Computed values

r2SCAN+rVV10 gives GeSe2 in Fdd2 a vibrational entropy at 50 K of 22.2 J/(mol K), a vibrational entropy at 100 K of 48.9 J/(mol K), a vibrational entropy at 200 K of 89.1 J/(mol K), a vibrational entropy at 298 K of 116.1 J/(mol K), a vibrational entropy at 600 K of 166.5 J/(mol K) and a vibrational entropy at 1000 K of 204.3 J/(mol K). Experimentally, GeSe2 (phase not stated) has a standard entropy of 112.5 J/(mol K) (298 K).
PBEsol+DMFT gives Ir2Ni3 in I4/mmm, No. 139 an electronic specific heat coefficient of 21.870 mJ/(mol K²).
r2SCAN+rVV10 gives Cr2TaTe6 in C2/m an E_above_hull of 21 meV atom⁻¹, an E_coh of 3.81 eV/atom, an electronic DOS g(EF) of 0.30 per eV per atom, a γ_band of 6.39 mJ/(mol K²), a calculated density of 7.03 g/cm³ and an energy of formation including the spin-orbit interaction of -0.388 eV/atom.
DFT (r2SCAN) gives PrNi2Bi2 in P4/nmm, No. 129 (remark: 4f levels left out) an E_above_hull of 117 meV atom⁻¹, an electronic DOS g(EF) of 0.43 per eV per atom, a γ_band of 5.05 mJ/(mol K²), a calculated density of 10.33 g/cm³ and an energy of formation including the spin-orbit interaction of -0.327 eV/atom.